First-principles data

1. Rb2GdYTe4 (space group P-3m1, #164): r2SCAN+rVV10 spacing between the uppermost valence band and the next one of like spin 0.00 eV
2. Yb(CO3)(OH) (space group P212121, #19): DFT-r2SCAN spacing between the uppermost valence band and the next one of like spin 0.00 eV, absolute VBM↑–VBM↓ separation 0.09 eV
3. Ba2LaOsO6 (space group C2/m, #12): DFT-r2SCAN spacing between the uppermost valence band and the next one of like spin 0.24 eV
4. Li2Mn3I8 (space group R-3m, #166): r2SCAN+U+rVV10 spacing between the uppermost valence band and the next one of like spin 0.00 eV